First-principles data

Compound; Symmetry; Method; Result
monoclinic Ba4PtI3; P2/c; r2SCAN+rVV10; "closest Ba–Pt contact distance 3.05 angstrom; closest Ba–I contact distance 3.48 angstrom"
triclinic Ca2AgCuF8; P-1; r2SCAN meta-GGA; "closest Cu–F contact distance 1.89 angstrom; closest Ag–F contact distance 2.08 angstrom; closest Ca–F contact distance 2.30 angstrom"
orthorhombic IrGe4; Ccce; r2SCAN meta-GGA; closest Ir–Ge contact distance 2.54 angstrom
orthorhombic Sr2Mn2O5; Cmmm; r2SCAN+U; "closest Mn–O contact distance 1.82 angstrom; closest Sr–O contact distance 2.66 angstrom"
orthorhombic Pd5Zn6; Immm; r2SCAN meta-GGA; closest Pd–Zn contact distance 2.57 angstrom
orthorhombic Mg2In3Sn3; Pmmm; r2SCAN meta-GGA; "In–In nearest-neighbor distance 3.13 angstrom; closest Mg–Sn contact distance 3.14 angstrom; closest In–Sn contact distance 3.16 angstrom"
monoclinic Hf2TiNi2Pd2As4; Pm; r2SCAN meta-GGA; "closest Ni–As contact distance 2.35 angstrom; closest Pd–As contact distance 2.48 angstrom; closest Hf–As contact distance 2.58 angstrom; closest Ti–As contact distance 2.64 angstrom"
orthorhombic Ca2NiCu2; Immm; r2SCAN meta-GGA; "Cu–Cu nearest-neighbor distance 2.43 angstrom; closest Ni–Cu contact distance 2.47 angstrom; closest Ca–Ni contact distance 3.01 angstrom"
tetragonal In3Sn; I4/mmm; r2SCAN meta-GGA; "In–In nearest-neighbor distance 3.33 angstrom; closest In–Sn contact distance 3.33 angstrom"
trigonal KNaPaI6; P-31c; r2SCAN+rVV10; "closest Pa–I contact distance 3.04 angstrom; closest Na–I contact distance 3.17 angstrom; closest K–I contact distance 3.44 angstrom"
orthorhombic Sr2PaN3; Fddd; r2SCAN meta-GGA; "closest Pa–N contact distance 2.33 angstrom; closest Sr–N contact distance 2.58 angstrom"
TlP5; Pmc21; r2SCAN meta-GGA; "P–P nearest-neighbor distance 2.14 angstrom; closest Tl–P contact distance 3.02 angstrom"